Calculated properties

When Y₃Te₂S [P3̄m1] is calculated with Meep, on r2SCAN+rVV10, the polarization extinction ratio (PER) of the wire grid at 193 nm is 24.8 dB and the WGP transmittance at 193 nm is 29 %.
When Ge₂As₂S₇ [Pna2₁] is calculated with Meep, on r2SCAN with the gap of HSE06, the polarization extinction ratio (PER) of the wire grid at 193 nm is 39.4 dB and the WGP transmittance at 193 nm is 26 %.
We ran Meep, on r2SCAN with the gap of HSE06 on ZrCa₂O₄ [Pbam] and found that its polarization extinction ratio (PER) of the wire grid at 193 nm is 6.3 dB and its WGP transmittance at 193 nm is 59 %.